compound & symmetry & theory & result \\
\hline
monoclinic V2Mo5 & C2/m & DFT-r2SCAN & 3d orbital population per V atom (occupied states) 3.8; occupied V 3d band center relative to the Fermi level -1.82 eV; 4d orbital population per Mo atom (occupied states) 5.2; occupied Mo 4d band center relative to the Fermi level -2.58 eV \\
SiO2 & Fd-3m & DFT-r2SCAN & 3p orbital population per Si atom (occupied states) 0.9; VBM-referenced center of mass of the occupied Si 3p partial DOS -4.82 eV; 2p orbital population per O atom (occupied states) 5.2; VBM-referenced center of mass of the occupied O 2p partial DOS -2.90 eV \\